First-principles data

Compound	Space group	System	Functional	Remark	Result
Pb₃Zn₂S₅	R3m, no. 160	-	r²SCAN+rVV10+SOC	-	volume 24.1 A^3/atom
Ca2Y2AgAuSe2Te4	Amm2	on the lattice of Sr2Y2AgAuSe2Te4	DFT-PBEsol	doubtful	relative permittivity εr (electronic contribution, averaged over directions) 10.57; long-wavelength refractive index n∞ averaged over polarisation directions 3.252
Li₂GdSiN₃(2 0 1̄) surface	C2/m, no. 12	-	r²SCAN+rVV10	-	E_surf 0.97 J m-2
SrMnOS	Cmc2₁, no. 36	-	DFT (r2SCAN)	-	bulk elastic modulus 64 GPa
Ni₅AlP₂	Immm, no. 71	-	DFT (r2SCAN)	metallic, and in good metals electrons carry most of the heat	Pugh's ductility index (B/G) 2.88; P-wave velocity VP 6.26 km/s; S-wave velocity VS 3.05 km/s; average elastic wave velocity vm 3.43 km/s; Debye characteristic temperature 449 K; minimum phonon thermal conductivity 1.3 W/m-K
tetragonal ZrAl₃(001) on body-centered cubic Nb(110), lattice match 2	-	-	r²SCAN+rVV10	-	work per unit area to separate the interface into two free surfaces 3.92 J m-2; shortest nearest-neighbour distance across the interface 2.68 Å; interfacial contact potential -0.517 eV
Ba₂AuO₂Cl	R3̄m, no. 166	-	DFT (r2SCAN)	without LO-TO splitting	maximum zone-center phonon frequency (no LO-TO splitting) 588 cm-1
Ag₁₂GaAl₃	P4/mmm, no. 123	-	DFT (r2SCAN)	-	Ag–Ag nearest-neighbor distance 2.86 Å; shortest Ag–Al distance 2.86 Å; shortest Ag–Ga distance 2.87 Å
CuAsO₃	Pmma, no. 51	-	r²SCAN+rVV10	-	average Bader volume of Cu 11.1 Å^3; average Bader volume of As 10.0 Å^3; average Bader volume of O 13.4 Å^3
Ca2ZrTiSi2O10	P-1	Si vacancy, in the growth that favours it most	r²SCAN with HSE06 band edges	further charges may be stable	defect formation energy at the valence band maximum (q = +4) -0.22 eV; defect formation energy at the valence band maximum (q = +3) 0.29 eV; defect formation energy at the valence band maximum (q = +2) 2.10 eV; defect formation energy at the valence band maximum (q = +1) 3.81 eV; defect formation energy at the valence band maximum (q = 0) 5.67 eV; defect formation energy at the valence band maximum (q = -1) 7.92 eV
CdTeBr₆	C2/m, no. 12	-	r²SCAN+rVV10	-	hull distance 67 meV per atom; crystal binding energy relative to isolated atoms 2.17 eV/atom; density 4.79 g/cm3; heat of formation with spin-orbit effects included -0.570 eV/atom
CaFe6Ge6	P6/mmm	-	DFT (r2SCAN)	-	zz component of the Ca electric-field-gradient tensor in its principal axis system -0.28 ×10²¹ V/m²; η of the EFG at Ca 0.00; modulus of the calcium nuclear quadrupole coupling e²Qq/h 0.273 MHz; maximum calcium nuclear quadrupole resonance (NQR) frequency 0.059 MHz; zz component of the Fe electric-field-gradient tensor in its principal axis system -3.23 ×10²¹ V/m²; η of the EFG at Fe 0.78
Hf3TaC2N2	Cmmm	neutral Ta vacancy, 32-atom cell	DFT (r2SCAN)	-	mean outward relaxation of the nearest neighbours around the defect 0.124 Å; maximum host-atom displacement 0.143 Å
Ba3LaYS6	R-3c	-	r²SCAN+rVV10	-	average Bader volume of Ba 27.1 Å^3; average Bader volume of La 22.6 Å^3; average Bader volume of Y 13.8 Å^3; average Bader volume of S 32.4 Å^3
hexagonal Sr(0001) on tetragonal Sr₄As₂O(101)	-	-	r²SCAN+rVV10	this method failed a lab check: work of separation	work per unit area to separate the interface into two free surfaces 0.68 J m-2
CaAl2Si2-type BaCd2As2	P-3m1	-	r²SCAN+rVV10	without LO-TO splitting	maximum zone-center phonon frequency (no LO-TO splitting) 166 cm-1
La₂AgBiS₅(0 0 1) surface	Pnma, no. 62	Ag-terminated, with S beneath, from the bulk band edges	hybrid DFT (HSE06)	-	surface ionization potential (IP) 5.48 eV
Ac₂MnInO₆	C2/m, no. 12	-	r²SCAN+U	-	shortest Mn–O distance 1.94 Å; shortest In–O distance 2.11 Å; shortest Ac–O distance 2.46 Å
TiRhSn	P6₃/mmc, no. 194	-	DFT (r2SCAN)	-	bulk elastic modulus 159 GPa
Sr2ZnTe2F2	P-4m2	electrons	HSE06 with spin–orbit coupling	-	maximum PF/τ at 300 K 19 ×10¹⁰ W/(m K² s); maximum PF/τ at 600 K 50 ×10¹⁰ W/(m K² s); maximum PF/τ at 900 K 76 ×10¹⁰ W/(m K² s)
Ag4ZrSe4	I-42m	-	DFT (r2SCAN)	-	powder SHG coefficient 23.3 pm/V; max. d_SHG (all polarizations parallel) 31.9 pm/V; Miller coefficient 0.111 pm/V
Sc4MnZn3	P4/mmm	-	DFT (r2SCAN)	-	ρλ along the worst axis 19.8 ×10⁻¹⁶ Ω m²; transport spin polarization Pt 36 %
In₃Ga₂Sn₂	C2/m, no. 12	-	DFT (r2SCAN)	-	zz component of the Ga electric-field-gradient tensor in its principal axis system -6.64 ×10²¹ V/m²; η of the EFG at Ga 0.31; modulus of the gallium nuclear quadrupole coupling e²Qq/h 27.4 MHz; maximum gallium nuclear quadrupole resonance (NQR) frequency 13.9 MHz; zz component of the Sn electric-field-gradient tensor in its principal axis system 5.47 ×10²¹ V/m²; η of the EFG at Sn 0.81
rubidium indium diphosphate	P2₁/c, no. 14	-	DFT (r2SCAN)	-	energy spacing of the two uppermost valence bands 0.00 eV
Ni₉AlAs₂	P4/mmm, no. 123	-	DFT (r2SCAN)	-	zz component of the Al electric-field-gradient tensor in its principal axis system -0.06 ×10²¹ V/m²; η of the EFG at Al 0.00; modulus of the aluminum nuclear quadrupole coupling e²Qq/h 0.228 MHz; maximum aluminum nuclear quadrupole resonance (NQR) frequency 0.068 MHz; zz component of the As electric-field-gradient tensor in its principal axis system 1.18 ×10²¹ V/m²; η of the EFG at As 0.00
Ti4Nb3Al	P4/mmm	-	DFT (r2SCAN)	-	C11 170 GPa; C12 85.3 GPa; C13 107 GPa; C33 144 GPa; C44 57.9 GPa; C66 29.7 GPa
PbHgSTe	Pmm2, no. 25	-	DFT-PBEsol	doubtful: it relaxed to a cell whose proportions differ from the given one's by over 8%	volume 34.6 A^3/atom
Hf₃ZrS₈	R3̄m, no. 166	-	r²SCAN with spin–orbit coupling	The undoped crystal's own electrons and holes change the coefficient by 10 μV/K or more up to 10¹⁸ per cm³ at 900 K, and the second set's often at heavier doping and lower temperature too. Those values hang on the gap, and on giving electrons and holes the same relaxation time. r2SCAN usually makes a gap too narrow. HSE06 gives these bands a gap of 1.69 eV	ratio of electrical conductivity to relaxation time at 600 K without doping 0.00013 ×10¹⁸ per Ω m s; ratio of electrical conductivity to relaxation time at 900 K without doping 0.011 ×10¹⁸ per Ω m s
ZnGa₂SeS₃	P1, no. 1	-	DFT (r2SCAN)	signs depend on the cell's orientation	d14 (SHG) -19.8 pm/V; d13 (SHG) -2.60 pm/V; d11 (SHG) -2.27 pm/V; d31 (SHG) 1.48 pm/V; d32 (SHG) -1.10 pm/V; d23 (SHG) 0.83 pm/V
K₃V(PO₄)₂	P3̄m1, no. 164	-	r²SCAN+U shifted to the HSE06 gap	-	E_onset (direct absorption, α = 1/μm) 3.34 eV; calculated onset energy in excess of the band gap Eg 0.29 eV; E_onset (direct absorption, α = 10/μm) 4.55 eV; α_dir(589 nm) 0.00 per μm; ideal solar cell efficiency η (thickness L = 0.5 μm, direct absorption) 1.1 %
Mg₂Pd₂In	P4/mbm, no. 127	-	DFT (r2SCAN)	-	Pd-4d N(EF) per eV per Pd atom 0.17; In-5s N(EF) per eV per In atom 0.10; In-5p N(EF) per eV per In atom 0.65
BaZnSbF	P4/nmm	(001) surface, ending in half a plane of Ba over 2 F and, on the other side, ending in half a plane of Ba over Sb	DFT (r2SCAN)	-	mean E_surf 0.73 J m-2; mean surface stress (fxx + fyy)/2 (tension positive) -0.2 N/m